First-principles data

## Ca2CrO4 [I4/mmm]
PBEsol results
remark: another spin order may be lower
total magnetic moment: 1.87 μB per formula unit

## CeHI2 [R3m]
LDA+U results
remark: another spin order may be lower
total magnetic moment: 1.0 μB/formula unit

## Mg2ZnAs2 [I-42d]
r²SCAN+rVV10 results
net magnetic moment: 0.00 μB per formula unit

## MnSeF [P3m1]
LDA results
total spin moment: 4.00 μB per formula unit

## LaAgSn [P6_3mc]
r2SCAN results
magnetic moment: 0.00 μB/formula unit

## RbICl [R-3]
PBE results
net magnetic moment: 0.00 μB/formula unit

## FeSb2 [I4/mcm]
r²SCAN+rVV10 results
total magnetic moment: 2.61 μB/formula unit

## NiO8ICl [R3]
HSE06 results
remark: another spin order may be lower
net magnetic moment: 2.00 μB/formula unit

## CaMnSe2 [P3m1]
r²SCAN+rVV10 results
net moment per formula unit: 0.00 μB

## pyrochlore Sm2Sn2O7
r2SCAN results
remark: 4f moments left out
total magnetic moment: 0.00 μB per formula unit

## eskolaite (Cr2O3)
optB88-vdW results
remark: in its own antiferromagnetic order
total spin moment per formula unit: 0.00 μB

## Ti4WCu3 [P4/mmm]
r2SCAN results
remark: another spin order may be lower
net moment per formula unit: 2.18 μB

## LaCoSi2 [Cmcm]
HSE06 results
remark: other calculations of this phase find no net moment
total magnetic moment: 0.80 μB per formula unit

## TeO2 [Pca2_1]
HSE06 results
net magnetisation per formula unit: 0.00 μ_B

## Mg7Mn8Sc4O21 [C2/m]
HSE06 results
magnetic moment: 0.00 μB/formula unit

## CoCu [Pm-3m]
WC results
remark: another spin order may be lower
total spin moment: 1.47 μB per formula unit